First-principles data

r2SCAN meta-GGA predicts that KGaBr6 (space group P1) has a volume of the conventional unit cell (Z = 1) of 300.7 Å³ and a volume per atom of 37.59 Å³.
DFT (PBEsol) gives SrIr2Ge2 (space group I4/mmm) a volume of the unit cell (Z = 2) of 185.9 Å³.